orthorhombic Pt<sub>5</sub>Rh<sub>2</sub>Fe (space group No. 69) / r2SCAN / electric field gradient V<sub>zz</sub> at Fe: -3.30 ×10²¹ V/m² / EFG asymmetry parameter η at the Fe site: 0.43 / electric field gradient V<sub>zz</sub> at Rh: -1.92 ×10²¹ V/m²
monoclinic Sc<sub>4</sub>AsPSe<sub>2</sub> (space group No. 10) / r2SCAN / electric field gradient V<sub>zz</sub> at As: 0.23 ×10²¹ V/m² / EFG asymmetry parameter η at the As site: 0.33 / As quadrupolar coupling magnitude: 1.74 MHz / highest NQR transition frequency for As: 0.884 MHz / electric field gradient V<sub>zz</sub> at P: 0.20 ×10²¹ V/m² / EFG asymmetry parameter η at the P site: 0.79
BaAs2Te4 (space group Fdd2) / r²SCAN+rVV10 / electric field gradient V<sub>zz</sub> at Ba: -5.90 ×10²¹ V/m² / EFG asymmetry parameter η at the Ba site: 0.62 / Ba quadrupolar coupling magnitude: 33.7 MHz / highest NQR transition frequency for Ba: 17.9 MHz / electric field gradient V<sub>zz</sub> at As: -14.1 ×10²¹ V/m² / EFG asymmetry parameter η at the As site: 0.16
CsTaSiS5 (space group P-1) / r²SCAN+rVV10 / electric field gradient V<sub>zz</sub> at Cs: 3.32 ×10²¹ V/m² / EFG asymmetry parameter η at the Cs site: 0.78 / Cs quadrupolar coupling magnitude: 0.275 MHz / highest NQR transition frequency for Cs: 0.055 MHz / electric field gradient V<sub>zz</sub> at Ta: 10.6 ×10²¹ V/m² / EFG asymmetry parameter η at the Ta site: 0.29